{"compound": "Cs2Rb3PuO6", "space_group": "C2/m", "method": "r2SCAN", "valence-band effective DOS at 300 K [per cm³]": 2.9e+20, "energy separation to the next valence band of the same spin [eV]": 0.00, "absolute VBM↑–VBM↓ separation [eV]": 0.03}
{"compound": "MgSn3O4", "space_group": "Cmcm", "method": "rev-vdW-DF2", "D(E) averaged from about 0.4 eV below to about 0.4 eV above EF [states/eV per atom]": 0.163}
{"compound": "MgFe4Rh5", "space_group": "P4/mmm", "method": "r2SCAN", "B0 [GPa]": 187}
{"compound": "Li4Sr3Ge2N6", "space_group": "C2/m", "method": "GW (G0W0 from r²SCAN)", "calculated smallest direct gap [eV]": 4.02, "spectral weight of the quasiparticle peak at the VBM": 0.76, "CBM quasiparticle weight Z": 0.81, "calculated Eg (with SOC) [eV]": 3.77, "calculated direct band gap with SOC [eV]": 4.02}
{"compound": "Ta14NbMo", "space_group": "Cmmm", "method": "r2SCAN", "B0 [GPa]": 204}
{"compound": "a-Hf0.63Ti0.2La0.17O1.92", "method": "r²SCAN+rVV10", "remark": "a learned potential made the glass", "high-frequency dielectric constant": 4.44, "static dielectric constant": 23.4}
{"compound": "MnRh2Te2Se2", "space_group": "C2/m", "system": "temperature: 600 K", "method": "r2SCAN", "frequency below which phonons contribute 50% of κL [cm-1]": 52, "frequency below which phonons contribute 90% of κL [cm-1]": 108}
{"compound": "LaHf2Co9", "space_group": "R-3m", "method": "r2SCAN", "Vzz(La) [×10²¹ V/m²]": 4.41, "ηQ(La)": 0.00, "magnitude of the La quadrupole coupling constant [MHz]": 22.0, "highest ν_NQR(La) [MHz]": 4.71, "Vzz(Hf) [×10²¹ V/m²]": 7.51, "ηQ(Hf)": 0.00}
{"compound": "Rb2TbYO4", "space_group": "P-3m1", "system": "O vacancy, site 2d at 1/3 2/3 0.59", "method": "r²SCAN with HSE06 band edges", "remark": "further charges may be stable", "N_unpaired (q = +2)": 0.00, "N_unpaired (q = +1)": 1, "N_unpaired (q = 0)": 0.00}
{"compound": "Na2Sn3Cl8", "space_group": "C2/m", "method": "r²SCAN+rVV10", "calculated smallest direct gap [eV]": 3.01, "calculated Eg (with SOC) [eV]": 2.96}
{"compound": "Ca3Tl2Pb", "space_group": "Cmmm", "method": "r2SCAN", "NN Ca–Tl separation [Å]": 3.30, "NN Ca–Pb separation [Å]": 3.35}
{"compound": "C18H28N4O8", "space_group": "P-1", "method": "r²SCAN+rVV10", "mean net atomic charge of C from Bader analysis [e]": 0.59, "mean net atomic charge of H from Bader analysis [e]": 0.18, "mean net atomic charge of O from Bader analysis [e]": -1.27, "mean net atomic charge of N from Bader analysis [e]": -1.36}